Calculated properties

* TaPt$_8$Ga$_2$ [C2/m, monoclinic]: r²SCAN energy above the hull (EAH) 75 meV per atom, atomization energy per atom 5.92 eV/atom, total density of states (TDOS) at E$_F$ 0.68 per eV per atom, γ$_{bare}$ 17.7 mJ/(mol K²), density 18.54 g cm⁻³, DFT+SOC formation energy -0.521 eV/atom
* Sc$_6$MoAs$_2$ [P$\bar{6}$2m, hexagonal]: r²SCAN energy above the hull (EAH) 0.0 meV per atom, atomization energy per atom 4.69 eV/atom, total density of states (TDOS) at E$_F$ 0.47 per eV per atom, γ$_{bare}$ 9.99 mJ/(mol K²), density 4.61 g cm⁻³
* Sr2BiTe [Cmcm]: r2SCAN+rVV10 energy above the hull (EAH) 102 meV per atom, atomization energy per atom 3.66 eV/atom, total density of states (TDOS) at E$_F$ 0.47 per eV per atom, γ$_{bare}$ 4.40 mJ/(mol K²), density 5.78 g cm⁻³, DFT+SOC formation energy -1.447 eV/atom
* YbB2O4 [Pbcn]: r²SCAN energy above the hull (EAH) 30 meV per atom, atomization energy per atom 6.53 eV/atom, total density of states (TDOS) at E$_F$ 0.09 per eV per atom, γ$_{bare}$ 1.54 mJ/(mol K²), density 5.50 g cm⁻³, DFT+SOC formation energy -2.830 eV/atom
* MnRhSn [P63/mmc]: r²SCAN energy above the hull (EAH) 27 meV per atom, atomization energy per atom 4.38 eV/atom, total density of states (TDOS) at E$_F$ 0.38 per eV per atom, γ$_{bare}$ 2.67 mJ/(mol K²), density 9.22 g cm⁻³, DFT+SOC formation energy -0.395 eV/atom
* CaNi$_2$O$_4$ [Cmcm, orthorhombic]: r2SCAN+U energy above the hull (EAH) 51 meV per atom, total density of states (TDOS) at E$_F$ 0.17 per eV per atom, γ$_{bare}$ 2.87 mJ/(mol K²), density 5.28 g cm⁻³
* Ti$_4$SiN$_3$ [P6$_3$/mmc, hexagonal]: r²SCAN energy above the hull (EAH) 32 meV per atom, atomization energy per atom 6.34 eV/atom, total density of states (TDOS) at E$_F$ 0.45 per eV per atom, γ$_{bare}$ 8.40 mJ/(mol K²), density 4.99 g cm⁻³
* Ho$_4$Ni$_{13}$C$_4$ [Cmmm, orthorhombic]: r²SCAN energy above the hull (EAH) 0.0 meV per atom, total density of states (TDOS) at E$_F$ 0.47 per eV per atom, γ$_{bare}$ 23.3 mJ/(mol K²), density 9.29 g cm⁻³
* CoIr$_2$ [C2/m, monoclinic]: r²SCAN energy above the hull (EAH) 33 meV per atom, atomization energy per atom 6.29 eV/atom, total density of states (TDOS) at E$_F$ 0.86 per eV per atom, γ$_{bare}$ 6.09 mJ/(mol K²), density 18.52 g cm⁻³, DFT+SOC formation energy 0.027 eV/atom
* Ba$_8$NiAu$_3$ [C222, orthorhombic]: r²SCAN energy above the hull (EAH) 29 meV per atom, atomization energy per atom 3.00 eV/atom, total density of states (TDOS) at E$_F$ 0.74 per eV per atom, γ$_{bare}$ 21.0 mJ/(mol K²), density 5.00 g cm⁻³, DFT+SOC formation energy -0.399 eV/atom
* TaZn$_2$ [P6$_3$/mmc, hexagonal]: r²SCAN energy above the hull (EAH) 0.0 meV per atom, atomization energy per atom 3.79 eV/atom, total density of states (TDOS) at E$_F$ 0.32 per eV per atom, γ$_{bare}$ 2.25 mJ/(mol K²), density 11.86 g cm⁻³, DFT+SOC formation energy -0.158 eV/atom
* AuIn$_3$Sn$_2$S$_8$ [R3m, rhombohedral]: r²SCAN energy above the hull (EAH) 85 meV per atom, atomization energy per atom 3.43 eV/atom, total density of states (TDOS) at E$_F$ 0.06 per eV per atom, γ$_{bare}$ 2.0 mJ/(mol K²), density 5.20 g cm⁻³, DFT+SOC formation energy -0.513 eV/atom
* LaMnCoP2 [I-4m2]: r²SCAN energy above the hull (EAH) 133 meV per atom, atomization energy per atom 4.71 eV/atom, total density of states (TDOS) at E$_F$ 0.54 per eV per atom, γ$_{bare}$ 6.40 mJ/(mol K²), density 6.16 g cm⁻³
* La$_2$Ir$_3$PtSi$_4$ [P$\bar{4}$m2, tetragonal]: r²SCAN energy above the hull (EAH) 64 meV per atom, atomization energy per atom 6.45 eV/atom, total density of states (TDOS) at E$_F$ 0.48 per eV per atom, γ$_{bare}$ 11.3 mJ/(mol K²), density 10.87 g cm⁻³, DFT+SOC formation energy -1.084 eV/atom
* SrCa4Mg [Pmma]: r²SCAN energy above the hull (EAH) 45 meV per atom, atomization energy per atom 1.96 eV/atom, total density of states (TDOS) at E$_F$ 0.98 per eV per atom, γ$_{bare}$ 13.92 mJ/(mol K²), density 1.78 g cm⁻³
* Ni$_2$RhIr$_2$ [P$\bar{3}$m1, trigonal]: r²SCAN energy above the hull (EAH) 76 meV per atom, atomization energy per atom 5.74 eV/atom, total density of states (TDOS) at E$_F$ 1.09 per eV per atom, γ$_{bare}$ 12.85 mJ/(mol K²), density 15.53 g cm⁻³, DFT+SOC formation energy 0.048 eV/atom